First-principles data

1. Mg₃SeTe₂ (I4̄m2, #119): LDA elastic modulus C33 51.36 GPa, elastic modulus C44 18.18 GPa, Poisson's ratio (Voigt–Reuss–Hill average) 0.361, longitudinal acoustic velocity (polycrystalline average) 4.068 km s⁻¹, S-wave velocity of the polycrystalline material 1.897 km s⁻¹, Debye temperature (elastic) 204.2 K
2. CdMg₃Te₄ (P4̄3m, #215), Te-site vacancy (V_Te): r2SCAN+rVV10 with HSE06 band edges trap level Et − Ev (+2/0) 1.29 eV, trap depth Ec − Et (+2/0) 1.46 eV, trap level Et − Ev (0/−1) 2.46 eV, trap depth Ec − Et (0/−1) 0.30 eV